{"compound": "tetragonal SnI2F2", "space_group": "I4/mmm", "method": "r2SCAN+rVV10", "energy of formation [eV per atom]": -1.5}
{"compound": "orthorhombic InGaAlSb3", "space_group": "Pmm2", "method": "PET-OMat-S (machine-learned potential)", "lowest optical phonon at the zone centre (negative if imaginary) [cm⁻¹]": 33.14}
{"compound": "cubic lanthanum dihydride", "method": "SevenNet-0 (machine-learned potential)", "lowest optical phonon at the zone centre (negative if imaginary) [cm⁻¹]": 612.9}
{"compound": "hexagonal titanium diboride", "system": "[1-100] axis strained uniaxially by +1.2%", "method": "r2SCAN meta-GGA", "lowest optical phonon at the zone centre (negative if imaginary) [cm⁻¹]": 508.3, "electron-phonon coupling constant λ": 0.130, "electrons' mean free path at 300 K [nm]": 36.99}
{"compound": "marcasite ruthenium diphosphide", "method": "GGA-PBEsol", "bulk modulus [GPa]": 208}
{"compound": "orthorhombic barium gallate (BaGa2O4)", "space_group": "Ima2", "method": "r2SCAN+U", "density [g/cm³]": 5.25}
{"compound": "tetragonal RbAgS", "space_group": "I4/mmm", "method": "r2SCAN meta-GGA", "density [g/cm³]": 3.41, "cohesive energy [eV/atom]": 2.97}
{"compound": "Mn9O10", "space_group": "P2", "method": "r2SCAN+U", "theoretical least direct gap [eV]": 0.65}
{"compound": "Cd-doped GaAs (10^20.7 cm⁻³) grown at 1000 °C with an anion share of 0.82", "method": "VASP (PBEsol with hybrid band edges)", "log10 of the holes per cm³": 20.21, "acceptor level [eV]": 0.0272, "supersaturation [eV]": 0.381}
{"compound": "orthorhombic K2HI2O6Cl", "space_group": "Pca21", "method": "r2SCAN meta-GGA", "energy of formation [eV per atom]": -1.0}
{"compound": "BaCuTh2S5", "space_group": "I4/mcm", "method": "r2SCAN meta-GGA", "net moment [μB per atom]": 0.0}
{"compound": "cubic Li2PtIn", "space_group": "F-43m", "method": "r2SCAN meta-GGA", "net moment [μB per atom]": 0.0}
{"compound": "Ba3Er2O6", "space_group": "R-3c", "system": "compare: mixture", "method": "GGA-PBEsol", "remark": "4f levels left out", "volume in PBEsol [Å³ per atom]": 17.10, "formation energy in PBEsol [eV per atom]": -3.111}
{"compound": "PbCoF8", "space_group": "Cmmm", "method": "r2SCAN+U", "density [g/cm³]": 5.23}
{"compound": "cubic Cu4BrCl3", "space_group": "P-43m", "method": "GGA-PBEsol", "hole mass (harmonic mean over directions) [m_e]": 0.607, "shear modulus (Hill average) [GPa]": 11.16, "Young's modulus (Hill average) [GPa]": 31.53, "highest zone-centre vibration of the computed cell [cm⁻¹]": 247.6, "energy of mixing from CuBr and CuCl in the F-43m structure [meV/atom]": 2.383, "Poisson's ratio (Hill average)": 0.413}
{"compound": "IrAl3", "space_group": "P63/mmc", "system": "-4.5% biaxial strain in the (0001) plane", "method": "GGA-PBEsol", "theoretical band gap [eV]": 0.0}
{"compound": "orthorhombic Th2Co2Sn", "space_group": "Immm", "method": "r2SCAN meta-GGA", "net moment [μB per atom]": 0.0}
{"compound": "orthorhombic LiEuBi", "space_group": "Pnma", "method": "r2SCAN meta-GGA", "density [g/cm³]": 7.36, "energy above competing phases [meV/atom]": -87, "cohesive energy [eV/atom]": 2.98, "states at Fermi level [per eV per atom]": 0.08}
{"compound": "monoclinic K2CdAu2(CN)6", "space_group": "C2/m", "method": "r2SCAN meta-GGA", "volume [Å³ per atom]": 20}
{"compound": "trigonal NbNiP8", "space_group": "P-31c", "method": "GGA-PBEsol", "energy of formation [eV per atom]": -0.4}
{"compound": "WSeTe", "system": "sheet, bilayer, one layer rotated by 180°, Se at the hollow site", "method": "rev-vdW-DF2", "theoretical smallest direct gap [eV]": 0.870}
{"compound": "rhombohedral NaSn4(PO4)3", "space_group": "R3c", "method": "r2SCAN+rVV10", "density [g/cm³]": 4.20, "energy above competing phases [meV/atom]": -17, "cohesive energy [eV/atom]": 5.10, "expt.": "density 4.099 g/cm³ (calculated from X-ray cell, X-ray diffraction)"}
{"compound": "orthorhombic Al2Ti", "space_group": "Immm", "method": "DFT-LDA", "density of states within about 0.2 eV of the Fermi level [states/eV per atom]": 0.935, "mean Fermi velocity [10⁵ m/s]": 3.260}
{"compound": "CsO", "space_group": "Immm", "system": "+2.4% biaxial strain in the (001) plane", "method": "WC", "theoretical band gap [eV]": 1.7}
{"compound": "monoclinic OsWO2Cl6", "space_group": "Pc", "method": "r2SCAN+rVV10", "density [g/cm³]": 4.83, "energy above competing phases [meV/atom]": 97, "cohesive energy [eV/atom]": 4.20}
{"compound": "HfZr2C3", "space_group": "I4/mmm", "method": "GGA-PBEsol", "resistivity at 300 K [μΩ cm]": 17}
{"compound": "hexagonal Li2BaCdS3", "space_group": "P63mc", "method": "r2SCAN+rVV10", "theoretical least direct gap [eV]": 2.33}
{"compound": "orthorhombic CaFeCrO4", "space_group": "Pnma", "method": "r2SCAN+U", "density [g/cm³]": 4.81, "energy above competing phases [meV/atom]": -3}
{"compound": "magnesite (magnesium carbonate)", "system": "(11-20) plane strained biaxially by -1.5%", "method": "GGA-PBE", "energy relative to the unstrained cell [meV/atom]": 3.392, "mean in-plane stress, positive in tension [GPa]": -3.441}
{"compound": "hexagonal BaPd3Tl2", "space_group": "P6mm", "method": "r2SCAN meta-GGA", "net moment [μB per atom]": 0.0}
{"compound": "tetragonal LiPHF5", "space_group": "P4/n", "method": "r2SCAN meta-GGA", "net moment [μB per atom]": 0.0}
{"compound": "Ta", "space_group": "Im-3m", "method": "GGA-PBE", "density of states within about 0.2 eV of the Fermi level [states/eV per atom]": 1.353, "mean Fermi velocity [10⁵ m/s]": 5.852}